When LaPdIn in P-62m is calculated with r²SCAN, the thermal pressure at 300 K (a) is 3.4 MPa/K, the thermal pressure at 300 K (b) is 3.4 MPa/K and the thermal pressure at 300 K (c) is 3.3 MPa/K. When the (Cu_Zn–Al_Zn) defect complex in ZnO is calculated with HSE (remark: shallow levels aren't counted), the highest stable charge is 1 e and the lowest stable charge is 0 e. When SrCaPt3Zn in No. 160 (at p = 20 GPa) is calculated with GGA-PBEsol, the volume is 16 Å³ per atom. When CrRhPd2 in No. 123 is calculated with r²SCAN, the unscreened plasma energy of free electrons is 5.36 eV, the least unscreened plasma energy over polarisations is 5.23 eV, the lowest plasmon is 8.51 eV, the plasmonic quality −ε1/ε2 at 633 nm is 0.93, the sunlight absorbed by an opaque piece is 26 % and the daylight through a 10 nm film is 24 %.